Calculated properties

## C14H22N2Sn (Cmcm)
r2SCAN+rVV10 shifted to the HSE06 gap results
calculated onset energy in excess of the band gap E_g: 0.53 eV
lowest photon energy with direct absorption coefficient α_dir ≥ 10 μm⁻¹: 3.06 eV
589 nm absorption coefficient due to k-conserving transitions: 0.00 per μm
photovoltaic efficiency limit of a 0.5 μm film from direct optical transitions: 3.2 %

## GdPo₂Tl (R3̄m, No. 166)
r2SCAN+rVV10 shifted to the HSE06 gap results
calculated onset energy in excess of the band gap E_g: 0.79 eV
lowest photon energy with direct absorption coefficient α_dir ≥ 10 μm⁻¹: 2.30 eV
589 nm absorption coefficient due to k-conserving transitions: 7.3 per μm
photovoltaic efficiency limit of a 0.5 μm film from direct optical transitions: 13.7 %

## Br₅Cs₂ITi (I4mm, No. 107)
r2SCAN+rVV10 shifted to the HSE06 gap results
calculated onset energy in excess of the band gap E_g: 0.07 eV
lowest photon energy with direct absorption coefficient α_dir ≥ 10 μm⁻¹: 2.55 eV
589 nm absorption coefficient due to k-conserving transitions: 0.00 per μm
photovoltaic efficiency limit of a 0.5 μm film from direct optical transitions: 17.4 %

## BaGd2S4 (Pnma)
r2SCAN+rVV10 shifted to the HSE06 gap results
calculated onset energy in excess of the band gap E_g: 0.58 eV
lowest photon energy with direct absorption coefficient α_dir ≥ 10 μm⁻¹: 3.78 eV
589 nm absorption coefficient due to k-conserving transitions: 0.00 per μm
photovoltaic efficiency limit of a 0.5 μm film from direct optical transitions: 3.2 %